r2SCAN predicts that BaPdSi2 (Pmmn, #59) has a resistivity at 300 K of a square wire 8 nm wide in r2SCAN, with any correction for spin-orbit coupling of 28.3 μΩ cm, a Drude lifetime of the electrons at 300 K in r2SCAN, with any correction for spin-orbit coupling of 11.2 fs, a phonon-limited resistivity at 77 K by Ziman's formula in r2SCAN, with any correction for spin-orbit coupling of 4.04 μΩ cm, a plasma energy in r2SCAN of 4.00 eV, a rise of the phonon-limited resistivity with temperature at 300 K in r2SCAN, with any correction for spin-orbit coupling of 0.372 % per K and a ratio of the highest to the lowest resistivity by direction in r2SCAN, with any correction for spin-orbit coupling of 22.55.
r2SCAN predicts that trigonal BaSi2 (P-3m1) has a resistivity at 300 K of a square wire 8 nm wide in r2SCAN, with any correction for spin-orbit coupling of 58.2 μΩ cm, a Drude lifetime of the electrons at 300 K of 12.7 fs, a phonon-limited resistivity at 77 K by Ziman's formula in r2SCAN, with any correction for spin-orbit coupling of 4.02 μΩ cm, a plasma energy in r2SCAN of 3.45 eV, a rise of the phonon-limited resistivity with temperature at 300 K in r2SCAN, with any correction for spin-orbit coupling of 0.386 % per K and a ratio of the highest to the lowest resistivity by direction in r2SCAN, with any correction for spin-orbit coupling of 1.74.
r2SCAN gives B2 ScAl (Pm-3m) a resistivity at 300 K of a square wire 8 nm wide in r2SCAN, with any correction for spin-orbit coupling of 38.2 μΩ cm, a Drude lifetime of the electrons at 300 K in r2SCAN, with any correction for spin-orbit coupling of 25.0 fs, a phonon-limited resistivity at 77 K by Ziman's formula in r2SCAN, with any correction for spin-orbit coupling of 1.93 μΩ cm, a plasma energy in r2SCAN, with any correction for spin-orbit coupling of 3.66 eV, a rise of the phonon-limited resistivity with temperature at 300 K in r2SCAN, with any correction for spin-orbit coupling of 0.376 % per K and a ratio of the highest to the lowest resistivity by direction in r2SCAN, with any correction for spin-orbit coupling of 1.00.
r2SCAN gives CaY2Pd3Al3 (Amm2, #38) a resistivity at 300 K of a square wire 8 nm wide in r2SCAN, with any correction for spin-orbit coupling of 27.1 μΩ cm, a Drude lifetime of the electrons at 300 K in r2SCAN, with any correction for spin-orbit coupling of 8.3 fs, a phonon-limited resistivity at 77 K by Ziman's formula in r2SCAN, with any correction for spin-orbit coupling of 6.76 μΩ cm, a plasma energy in r2SCAN, with any correction for spin-orbit coupling of 3.96 eV, a rise of the phonon-limited resistivity with temperature at 300 K of 0.356 % per K and a ratio of the highest to the lowest resistivity by direction in r2SCAN, with any correction for spin-orbit coupling of 2.76.
r2SCAN gives Zr2AlN (P63/mmc) a resistivity at 300 K of a square wire 8 nm wide in r2SCAN, with any correction for spin-orbit coupling of 37.7 μΩ cm, a Drude lifetime of the electrons at 300 K in r2SCAN, with any correction for spin-orbit coupling of 11.9 fs, a phonon-limited resistivity at 77 K by Ziman's formula of 2.69 μΩ cm, a plasma energy in r2SCAN, with any correction for spin-orbit coupling of 4.08 eV, a rise of the phonon-limited resistivity with temperature at 300 K in r2SCAN, with any correction for spin-orbit coupling of 0.401 % per K and a ratio of the highest to the lowest resistivity by direction in r2SCAN, with any correction for spin-orbit coupling of 1.34.
r2SCAN gives Ti2Si (I4/mcm) a resistivity at 300 K of a square wire 8 nm wide in r2SCAN, with any correction for spin-orbit coupling of 26.5 μΩ cm, a Drude lifetime of the electrons at 300 K in r2SCAN, with any correction for spin-orbit coupling of 19.4 fs, a phonon-limited resistivity at 77 K by Ziman's formula in r2SCAN, with any correction for spin-orbit coupling of 2.34 μΩ cm, a plasma energy in r2SCAN, with any correction for spin-orbit coupling of 3.14 eV, a rise of the phonon-limited resistivity with temperature at 300 K in r2SCAN, with any correction for spin-orbit coupling of 0.398 % per K and a ratio of the highest to the lowest resistivity by direction in r2SCAN, with any correction for spin-orbit coupling of 2.00.